Calculated properties

trigonal SrZrSeO6 in P312 / OFR2 / volume of the unit cell 125.3 Å³ / number of formula units Z 1 / volume per atom 13.92 Å³
rhombohedral HgAsP in R3m / MACE-MPA-0 (machine-learned potential) (remark: doubtful: it relaxed to a cell whose proportions differ from the given one's by over 8%) / unit cell volume (hexagonal axes, Z = 3) 258.7 Å³
orthorhombic Hf3Pd3Cu2AuIn3 in Imm2 / r2SCAN+SOC / volume of the unit cell 415.3 Å³ / number of atoms in the cell 24
Cs2ZnCl4 in I4/mmm / BEEF-vdW / cell volume V 467.2 Å³ / number of atoms in the cell 14 / volume per atom 33.37 Å³
Ga3AlN4 in Pm / PBEsol / unit cell volume 89.25 Å³ / number of formula units Z 1
monoclinic AgH3NI in P21/m / r²SCAN / cell volume V 196.7 Å³ / number of atoms in the cell 12 / volume per atom 16.39 Å³
hexagonal HgGe6Si12N24 in P-6 / r²SCAN / unit cell volume (Z = 1) 468.3 Å³
monoclinic Ba3Sn2O5(OH)4 in C2 / r2SCAN+rVV10 / unit-cell volume 434.5 Å³ / number of formula units Z 2
tetragonal RhAu3Cu4 in I4/mmm / PBEsol / unit cell volume 219.9 Å³ / number of formula units Z 2
trigonal Rb3ClI2 in P-3m1 / TM / cell volume V (6 atoms) 261.6 Å³
rhombohedral GaAl2BP4 in R3m / GFN1-xTB (tight binding) / unit cell volume (hexagonal axes, 24 atoms) 464.7 Å³ / volume per atom 19.36 Å³
hexagonal TeAsCl in P63mc / HSE06+D3 / cell volume V (6 atoms) 160.6 Å³ / volume per atom 26.76 Å³
orthorhombic La2AuGe3Si3 in Amm2 / PET-MAD-S 1.6 (machine-learned potential) / unit cell volume (Z = 2) 393.1 Å³ / volume per atom 21.84 Å³
NiInSn in F-43m / PET-OMat-S (machine-learned potential) / unit cell volume 242.1 Å³ / number of formula units Z 4 / volume per atom 20.17 Å³
orthorhombic CdZnSbAs in P212121 / r²SCAN / unit cell volume 420.0 Å³ / number of formula units Z 4 / volume per atom 26.25 Å³
hexagonal Dy2Fe12P7 in P-6 / PBE / unit cell volume (Z = 1) 252.6 Å³